DFT results

According to r²SCAN, NaSr₆In₂O₆ (space group I4/mmm) has a volume of 19 Å³/atom.
At the vdW-DF-C09 level, BaCuZn₂ (space group Cmcm) shows a volume of 21 Å³/atom.